Computed values

1. Ni2CuAl4 (space group I4/mmm, no. 139): PBEsol+DMFT electronic heat capacity coefficient γ 7.287 mJ/(mol K²)
2. Co5GaB2 (space group Immm, no. 71): PBEsol+DMFT electronic heat capacity coefficient γ 47.896 mJ/(mol K²)
3. Ta3Mo (space group Cmcm, no. 63), fixed V3Mo cell: PBEsol+DMFT electronic heat capacity coefficient γ 7.504 mJ/(mol K²)
4. Fe2AlSi (space group P4/mmm, no. 123): PBEsol+DMFT electronic heat capacity coefficient γ 12.316 mJ/(mol K²)
5. TaNbPt (space group P4/nmm): PBEsol+DMFT electronic heat capacity coefficient γ 5.676 mJ/(mol K²)
6. ZrTiZn4 (space group F-43m, no. 216): PBEsol+DMFT electronic heat capacity coefficient γ 37.926 mJ/(mol K²)
7. TaNiP (space group Pnma, no. 62), (100) face, d_slab = 12.1 Å: PBEsol+DMFT electronic heat capacity coefficient γ 5.286 mJ/(mol K²)
8. CoNiInSb (space group Pmma, no. 51): PBEsol+DMFT electronic heat capacity coefficient γ 27.244 mJ/(mol K²)
9. V2Co4PtGeSi4 (space group I4mm, no. 107), at a pressure of 5 GPa: PBEsol+DMFT electronic heat capacity coefficient γ 49.24 mJ/(mol K²)
10. Nb2Os (space group P-3m1, no. 164): PBEsol+DMFT electronic heat capacity coefficient γ 4.167 mJ/(mol K²)
11. Rb2PdAuF6 (space group Fm-3m, no. 225): PBEsol+DMFT electronic heat capacity coefficient γ 30.07 mJ/(mol K²)
12. Y3NiAl3Ge2 (space group P-62m, no. 189), (10-10) face, d_slab = 6.0 Å: PBEsol+DMFT electronic heat capacity coefficient γ 7.335 mJ/(mol K²)